First-principles data

YAlGe2O7 [C2, no. 5], neutral native Ge interstitial (Ge_i), cell size N_atoms = 33
functional: evGW0@r²SCAN
calculated largest gap near EF: 4.379 eV
calculated E_LUMO − E_HOMO: 4.379 eV

SrNi2Zn2 [I4/mmm, no. 139]
functional: DFT (r2SCAN)
principal EFG component Vzz at the Sr site: 2.82 ×10²¹ V/m²
strontium electric field gradient (EFG) asymmetry parameter: 0.00
magnitude of e²qQ/h at the Sr site: 20.8 MHz
position of the highest-frequency peak in the strontium NQR spectrum: 3.47 MHz
principal EFG component Vzz at the Ni site: -0.66 ×10²¹ V/m²
nickel electric field gradient (EFG) asymmetry parameter: 0.00

β-Ga2O3/β-AlGaO3 on β-AlGaO3(001)
functional: a dielectric-dependent hybrid+SOC
remark: this method failed a lab check: barrier for holes
valence band offset of the first layer with respect to the second layer: 0.099 eV

YbH2 [P63/mmc]
functional: DFT (r2SCAN)
dip position in the reflection spectrum: 700 nm
reflectivity at the dip: 32 %

BiTe [P-3m1], at 300 K
functional: r²SCAN+rVV10
v_median of heat carriers along the axis of largest κ: 0.82 km/s
median heat-carrier lifetime in the most thermally conductive direction: 15 ps

BaPd2P4 [I4/mmm, no. 139]
functional: DFT (r2SCAN)
remark: metallic, and in good metals electrons carry most of the heat
electronic part of the thermal conductivity at room temperature derived from the electrical resistivity via the W–F law: 15 W/(m K)
Pugh ratio (K/G): 2.66
vl: 5.07 km/s
shear wave velocity: 2.54 km/s
Debye velocity: 2.85 km/s
Debye temperature TD: 312 K
minimum lattice thermal conductivity κ_min: 0.77 W/(m K)

KScSiS4 [P21, no. 4]
functional: DFT (r2SCAN)
distance between the nearest silicon and sulfur atoms: 2.09 Å
distance between the nearest scandium and sulfur atoms: 2.61 Å
distance between the nearest potassium and sulfur atoms: 3.15 Å

Pt2In3 [P-3m1, no. 164]
functional: r²SCAN+rVV10
compression modulus: 135 GPa

D019 Co3Pt
functional: DFT (r2SCAN)
shear modulus μ: 97 GPa
Young modulus: 255 GPa

chopinite magnesium phosphate, neutral Mg vacancy (VMg), lattice site 2a (0 0 0), μ_Mg at the Mg-rich limit
functional: DFT (r2SCAN)
energy of formation with atoms fixed at their unrelaxed positions: 10.10 eV
total magnetic moment change ΔM: 2 μB

MgZn2O3 [I-4m2, no. 119], neutral O vacancy (VO) (next to 2 Mg and 2 Zn), pure-element reservoirs, 30-atom supercell
functional: DFT (PBEsol)
E_f: 4.78 eV

HfMoAl [Pnma, no. 62]
functional: DFT (r2SCAN)
density of electronic states at εF: 0.50 per eV per atom

Sr2NiAgSi6 [Amm2, no. 38]
functional: optB86b-vdW
remark: doubtful: it includes the strain energy of another functional's geometry
enthalpy of mixing ΔH_mix from the I4mm end members SrAgSi3 and SrNiSi3: -7.337 meV atom⁻¹

CaLaSn2SiP3S12 [P1, no. 1]
functional: SCAN
ρ: 3.31 g/cm^3

Zr4O [Pm-3m, no. 221]
functional: DFT (r2SCAN)
compression modulus: 131 GPa

TiGaF6 [R-3, no. 148], neutral Cu interstitial (Cu_i), pure-element reservoirs, 32-atom supercell
functional: DFT (PBEsol)
E_f: 3.02 eV

BiTeO4 [Cc, no. 9]
functional: DFT (r2SCAN)
distance to the convex hull: 0.0 meV atom⁻¹
cohesive energy: 3.88 eV atom⁻¹
ρ: 7.90 g/cm^3
E_form (SOC): -1.132 eV atom⁻¹

Th3Ni5 [P-62m]
functional: DFT (r2SCAN)
bare Drude plasma energy: 3.53 eV
smallest principal Drude plasma energy ħω_p: 3.18 eV
lowest-energy plasmon: 13.50 eV
total solar absorptance of an opaque surface: 41 %
fraction of daylight transmitted by a 10-nm-thick film: 18 %
width of the hyperbolic region: 0.00 eV

Mn3CrSe6 [R-3, no. 148]
functional: DFT (r2SCAN)
ρ: 5.44 g/cm^3
energy relative to the most stable decomposition products: 42 meV atom⁻¹
cohesive energy: 3.60 eV atom⁻¹
electronic density of states at the Fermi level N(EF): 0.36 per eV per atom

TaRhGa [P-6m2, no. 187]
functional: DFT (r2SCAN)
ωp: 5.79 eV
Fermi velocity vF (rms): 7.08 ×10⁵ m/s
λ × ρ0: 10.5 ×10⁻¹⁶ Ω m²
minimum unscreened plasma frequency: 4.81 eV
largest principal plasma frequency: 7.36 eV
resistivity × MFP along the best axis: 6.34 ×10⁻¹⁶ Ω m²

V2Ru3Si [Cmmm, no. 65]
functional: r²SCAN+SOC
MAE density: 0.028 MJ/m³
magnetocrystalline anisotropy energy: 0.0091 meV per magnetic atom
spin magnetization: 0.24 T

Hf2ZnN [P63/mmc, no. 194], under 1.5 GPa
functional: DFT (PBEsol)
electronic density of states near the Fermi level (within about 0.2 eV): 0.404 states/eV per atom

VNi15Sb4 [P4/mmm]
functional: r²SCAN+SOC
MAE density: 0.19 MJ/m³
spin magnetization: 0.10 T

chalcopyrite CuGaTe2 [I-42d], Te on Ga's site
functional: r²SCAN+rVV10 with HSE06 band edges
trap level Et − Ev (+/0): 0.36 eV
trap depth Ec − Et (+/0): 1.03 eV
trap level Et − Ev (0/-): 0.74 eV
trap depth Ec − Et (0/-): 0.65 eV
trap level Et − Ev (-/2-): 1.24 eV
trap depth Ec − Et (-/2-): 0.15 eV